DFT results

- hexagonal GeIrPd in P63mc, No. 186: PBEsol+DMFT electronic heat capacity coefficient γ 2.568 mJ/(mol K²)
- Y2Ni2Sn in Immm: PBEsol+DMFT electronic heat capacity coefficient γ 7.765 mJ/(mol K²)
- rhombohedral CNTiV in R3m, No. 160: PBEsol+DMFT electronic heat capacity coefficient γ 4.920 mJ/(mol K²)
- MoAgPt in I4mm, on the lattice of MoRhPt: PBEsol+DMFT electronic heat capacity coefficient γ 3.972 mJ/(mol K²)
- monoclinic AuCuPd4 in C2/m, No. 12: PBEsol+DMFT electronic heat capacity coefficient γ 16.416 mJ/(mol K²)
- Ti8V3CrIr4 in Pm-3m: PBEsol+DMFT electronic heat capacity coefficient γ 84.74 mJ/(mol K²)
- orthorhombic B2Ni2PdRu in Fmm2, No. 42, (010)-plane biaxial strain: -2.4%: PBEsol+DMFT electronic heat capacity coefficient γ 7.176 mJ/(mol K²)
- rhombohedral Ca4Co3Ir3Pb2 in R-3m, No. 166, (0001)-plane biaxial strain: +2%: PBEsol+DMFT electronic heat capacity coefficient γ 231.7 mJ/(mol K²)
- CoNi5 in Cmmm: PBEsol+DMFT electronic heat capacity coefficient γ 141.42 mJ/(mol K²)
- cubic AlCdIrRh in F-43m, No. 216: PBEsol+DMFT electronic heat capacity coefficient γ 2.972 mJ/(mol K²)
- Ruddlesden–Popper Sr3V2O7 in I4/mmm, +3.6% uniaxial strain along [100]: PBEsol+DMFT electronic heat capacity coefficient γ 23.14 mJ/(mol K²)
- cubic CrFe3S4 in P-43m, No. 215: PBEsol+DMFT electronic heat capacity coefficient γ 44.808 mJ/(mol K²)